r2SCAN meta-GGA run on CaMnSb2 in P4/nmm finished: unit cell volume (8 atoms) = 209.0 Å³
r2SCAN meta-GGA run on B2 YIr finished: unit cell volume = 39.88 Å³, number of atoms in the cell = 2
HSEsol run on Ag2GeTe2O in No. 36 finished: unit cell volume = 609.5 Å³, number of formula units Z = 4
r2SCAN+rVV10 run on MoCuAl in Fmmm finished: unit cell volume = 336.9 Å³, number of formula units Z = 8
PET-MAD-S 1.6 (machine-learned potential) run on HfWRuC in No. 187 finished: unit cell volume (8 atoms) = 110.2 Å³
r2SCAN meta-GGA run on Mg2ZnAs2 in No. 156 finished: unit cell volume = 99.80 Å³, number of formula units Z = 1, volume per atom = 19.96 Å³
r2SCAN meta-GGA run on Mo2Fe3Ni in No. 194 finished: unit cell volume (Z = 2) = 150.6 Å³
r2SCAN+U run on Ag3NiNbO5 in No. 2 finished: unit cell volume = 540.4 Å³, number of atoms in the cell = 40, volume per atom = 13.51 Å³
r2SCAN+SOC run on InAlNSb in No. 156 finished: unit cell volume (4 atoms) = 86.25 Å³, volume per atom = 21.56 Å³
r2SCAN+D4 run on ThPBr in No. 166 finished: unit cell volume (hexagonal axes, Z = 6) = 559.8 Å³
DFT (PBE) run on Li2HOCl in No. 62 finished: unit cell volume = 301.9 Å³, number of atoms in the cell = 20
r2SCAN+rVV10 run on Sr2IrZn in No. 160 finished: unit cell volume (hexagonal axes) = 383.4 Å³, number of formula units Z = 3
PET-MAD-S 1.6 (machine-learned potential) run on PbZnS2 in No. 140 finished: unit cell volume (16 atoms) = 336.5 Å³
r2SCAN meta-GGA run on Sc6AlSi2 in No. 71 finished: unit cell volume = 747.0 Å³, number of atoms in the cell = 36
TPSS run on GaAl2P2As in No. 156 finished: unit cell volume (6 atoms) = 129.0 Å³
HSE06 hybrid DFT run on VAl2F4 in No. 139 finished: unit cell volume = 247.2 Å³, number of atoms in the cell = 14
DFT (PBE) run on Rb4MoSe2S2 in No. 35 finished: unit cell volume = 656.2 Å³, number of atoms in the cell = 18
DFT-LDA run on 4H-SnS2 finished: unit cell volume (6 atoms) = 129.2 Å³, volume per atom = 21.53 Å³
r2SCAN-L run on CaPdO3 in No. 194 finished: unit cell volume (Z = 2) = 127.1 Å³, volume per atom = 12.71 Å³
PET-MAD-S 1.6 (machine-learned potential) run on InGa3Al2As6 in No. 8 finished: unit cell volume (Z = 2) = 570.2 Å³
r2SCAN+rVV10 run on CsRbBeCl4 in P21/m finished: unit cell volume = 398.6 Å³, number of formula units Z = 2
DFT (PBEsol) run on ilmenite-type ZnSnO3 in No. 148 finished: unit cell volume (hexagonal axes, Z = 6) = 343.6 Å³, volume per atom = 11.45 Å³
PBE+D3(BJ) run on zinc-blende AlP in F-43m finished: unit cell volume (Z = 4) = 162.3 Å³
r2SCAN meta-GGA run on Na23Sb7S32 in No. 5 finished: unit cell volume = 3001 Å³, number of atoms in the cell = 124